First-principles data

Q: What does r2SCAN meta-GGA give for LaAuInGa₂ (Imm2, #44)?
A: The unscreened Drude plasma frequency ħω_p is 4.01 eV, the minimum principal-axis bare plasma energy ħω_p,min is 3.37 eV, the lowest-energy plasmon is 12.42 eV, the −ε′/ε″ (633 nm) is 0.08, the solar absorptance α_s (opaque) is 39 % and the daylight transmittance of a 10 nm film is 19 %.

Q: What does r2SCAN meta-GGA give for ZnAlON (Pmc2₁, #26) (T/K = 300)?
A: The frequency at 50% cumulative lattice thermal conductivity is 72 cm-1 and the frequency at 90% cumulative lattice thermal conductivity is 246 cm-1.

Q: What does r²SCAN with spin–orbit coupling give for holes in KNaSO₄ (P3̄m1, #164) (remark: The holes are so heavy that they may hop rather than move in bands, which the calculation assumes)?
A: The maximum power factor divided by relaxation time at 300 K is 21 ×10¹⁰ W/(m K² s), the maximum power factor divided by relaxation time at 600 K is 22 ×10¹⁰ W/(m K² s) and the maximum power factor divided by relaxation time at 900 K is 21 ×10¹⁰ W/(m K² s).

Q: What does r²SCAN+U+rVV10 give for RbTl₂MoBr₈ (P2/m, #10)?
A: The electron effective mass m_e* along the a direction is 1.5 m₀, the electron mass parallel to the b-axis is 2.0 m₀ and the electron effective mass perpendicular to the ab plane is 2.2 m₀.